1. BiCuOTe [P4/nmm]: r2SCANh magnetic moment per formula unit 0.00 μB